We ran r²SCAN+rVV10 on Al2CuAgTe4 in I-4, no. 82 and found that its density-of-states mass of conduction electrons is 0.15 m_e, its NC (300 K) is 1.5e+18 per cm³, its E_CB2 − E_CB1 is 0.31 eV, its hole mass is 0.64 m_e, its density-of-states mass md* for holes is 0.76 m_e and its effective density of states for holes at room temperature is 1.7e+19 per cm³.
We ran r²SCAN+rVV10 on ZrCu2Cs2Te4 in C222, no. 21 and found that its density-of-states mass of conduction electrons is 0.68 m_e, its NC (300 K) is 1.4e+19 per cm³, its E_CB2 − E_CB1 is 0.41 eV, its hole mass is 1.1 m_e, its density-of-states mass md* for holes is 1.1 m_e and its effective density of states for holes at room temperature is 2.9e+19 per cm³.